DFT results

Task: estimate the r2SCAN+rVV10 result for SrPd5(10-10) [P6/mmm] on Sr4As2O(110) [I4/mmm].
Answer: closest atomic contact across the interface 2.18 angstrom and interfacial dipole 3.38 eV

Q: What does HISS give for the (001) surface of GaVO4 (space group C2/m) (12.4 Å film)?
A: The calculated E_g is 4.3 eV.

Q: What does r2SCAN+SOC give for CoMn (space group Pm-3m, No. 221)?
A: The average DOS within approximately ±0.2 eV of the Fermi level is 0.756 states/eV per atom, the maximum local spin moment is 3.095 Bohr magnetons and the maximum absolute m_orb over all atomic sites is 0.022 Bohr magnetons.

Task: estimate the r²SCAN result for lithium hexatitanate (space group C2/m, No. 12).
Answer: distance to the convex hull 27 meV/atom, E_coh per atom 6.42 eV per atom and mass per unit volume 3.25 g/cm3